r2SCAN with HSE06 band edges run on HgAg2SiS4 (space group Pmn21), antisite silver on the mercury sublattice (Ag_Hg), in the growth limit that most favours this defect finished: formation energy ΔEf with the Fermi level at the center of the bandgap = -0.13 eV
r2SCAN with HSE06 band edges run on cerussite (lead carbonate) (space group Pnma), interstitial lithium (Li_i), in the growth limit that most favours this defect (remark: further charges may be stable) finished: formation energy ΔEf with the Fermi level at the center of the bandgap = 0.29 eV
r2SCAN with HSE06 band edges run on delafossite silver gallium oxide (space group R-3m), chlorine substitutional on oxygen (Cl_O), equilibrated with the crystal's decomposition phases (remark: further charges may be stable) finished: formation energy ΔEf with the Fermi level at the center of the bandgap = 2.69 eV
r2SCAN with HSE06 band edges run on Y2SrSi3O10 (space group P-1), interstitial hydrogen (H_i), in the growth limit that most favours this defect finished: formation energy ΔEf with the Fermi level at the center of the bandgap = 1.09 eV
r2SCAN with HSE06 band edges run on 3R-copper indium oxide, tin substitutional on indium (Sn_In), in the growth limit that most favours this defect finished: formation energy ΔEf with the Fermi level at the center of the bandgap = 0.39 eV
r2SCAN+rVV10 with HSE06 band edges run on germanium diphosphide (space group Pbam), nitrogen substitutional on phosphorus (N_P), Wyckoff position 4h (0.05, 0.9, 0.5), at the chemical potential limit most favourable to the defect finished: formation energy ΔEf with the Fermi level at the center of the bandgap = 1.38 eV
r2SCAN with HSE06 band edges run on KBOF2 (space group P21/c), silicon substitutional on boron (Si_B), Wyckoff position 4e (0.35, 0.23, 0.87), at the chemical potential limit most favorable to the defect finished: formation energy ΔEf with the Fermi level at the center of the bandgap = 0.79 eV
r2SCAN with HSE06 band edges run on Bi2WO6 (space group Pca21), interstitial Bi, in the growth that favours it most (remark: further charges may be stable) finished: formation energy ΔEf with the Fermi level at the center of the bandgap = 2.45 eV
r2SCAN+rVV10 with HSE06 band edges run on cadmium tin phosphide chalcopyrite, antimony substitutional on tin (Sb_Sn), in the growth limit that most favours this defect finished: formation energy ΔEf with the Fermi level at the center of the bandgap = 0.87 eV
r2SCAN with HSE06 band edges run on Ba3Si4P6 (space group P21/m), arsenic substitutional on phosphorus (As_P), Wyckoff position 2e (0.1, 0.25, 0.41), at the chemical potential limit most favorable to the defect finished: formation energy ΔEf with the Fermi level at the center of the bandgap = 0.00 eV
r2SCAN with HSE06 band edges run on ilmenite-type zinc metagermanate, zinc vacancy (V_Zn), in the growth limit that most favours this defect (remark: further charges may be stable) finished: formation energy ΔEf with the Fermi level at the center of the bandgap = 2.54 eV
r2SCAN with HSE06 band edges run on M'-type lutetium tantalate, interstitial hydrogen (H_i), in the growth limit that most favours this defect finished: formation energy ΔEf with the Fermi level at the center of the bandgap = 0.92 eV
r2SCAN with HSE06 band edges run on AGGS (space group I-4), antimony substitutional on germanium (Sb_Ge), in the growth limit that most favours this defect finished: formation energy ΔEf with the Fermi level at the center of the bandgap = 1.13 eV
r2SCAN with HSE06 band edges run on InScS2 (space group R-3m), zirconium substitutional on scandium (Zr_Sc), in the growth limit that most favours this defect finished: formation energy ΔEf with the Fermi level at the center of the bandgap = -0.13 eV
r2SCAN+rVV10 with HSE06 band edges run on Cd3Mg2TeS4 (space group I-4m2), nitrogen substitutional on sulfur (N_S), Wyckoff 4f, x = 0, y = 0.5, z = 0.64, most favourable chemical potentials for this defect (remark: further charges may be stable) finished: formation energy ΔEf with the Fermi level at the center of the bandgap = 2.14 eV
r2SCAN with HSE06 band edges run on InAl3P4 (space group P-43m), P on In's site, in the growth that favours it most finished: formation energy ΔEf with the Fermi level at the center of the bandgap = 1.61 eV